formula; space group; system; functional; remark; result
C11H9CuN2O6P; P-1, triclinic; -; DFT-HSE06; -; sizes of the largest moments within atomic spheres (Cu) 0.75 μB
Ti4CoCu; P4/mmm, tetragonal; -; DFT-r2SCAN; -; "log moment slope with log volume 2.21; hydrostatic bulk modulus 137 GPa"
HfTaFe4; F-43m, cubic; -; r2SCAN+SOC; -; spin magnetisation 1.03 T
Ca2TlIn; Fm-3m; spin-orbit: if heavy; Eliashberg theory (on r2SCAN's linear response, with PBEsol's spin-orbit correction); -; "coherence length without defects in r2SCAN, with any correction for spin-orbit coupling 1005 nm; product of λ and the phonons' mean square energy in r2SCAN, with any correction for spin-orbit coupling 52 meV²; thermodynamic critical field at 0 K 6 mT"
Ag2GeSSe2; Cmc21; (010) surface, 7.1 Å film; DFT-r2SCAN; -; surface ionization energy 5.69 eV
Sr6ScAl(BO3)6; R-3, rhombohedral; Li replacing Sr; r2SCAN with HSE06 band edges; further charges may be stable; "transition level above valence band (0/-1) 1.61 eV; transition level below conduction band (0/-1) 5.28 eV"
RbCd(NO2)3; R3, rhombohedral; -; DFT-r2SCAN; -; electron effective mass 23.00 electron masses
InAlO3; P63/mmc; -; DFT-r2SCAN; -; volume 10.9 Å³ per atom